Simulation summary

r2SCAN predicts that ordered Ge0.1875Si0.8125 (P1, No. 1) has a volume of the conventional unit cell of 658.9 Å³ and a number of atoms in the cell of 32.
r2SCAN gives Ni6Rh3Sb7Te5 (P31m) a unit cell volume of 442.7 Å³ and a number of atoms in the cell of 21.
r²SCAN+U predicts that LiV4O8 (Cc, No. 9) has a conventional cell volume (Z = 4) of 488.3 Å³.
PBE+D3 predicts that Ba5CdO6 (Pmmm, No. 47) has a cell volume V (Z = 1) of 239.0 Å³.
r²SCANh gives Na2YAsO4 (P2/m, No. 10) a unit cell volume of 102.7 Å³, a number of formula units Z of 1 and a volume per atom of 12.83 Å³.
PBEsol predicts that Zr2CoAs2 (P63/mmc) has a cell volume of 169.2 Å³ and a number of atoms in the cell of 10.
r2SCAN predicts that La2Be2GeSi (P63mc) has a volume of the unit cell of 248.2 Å³ and a number of formula units Z of 2.
HSE06 predicts that RbBiSTe (R3m, No. 160) has a volume of the conventional unit cell (hexagonal axes, Z = 3) of 402.5 Å³ and a volume per atom of 33.54 Å³.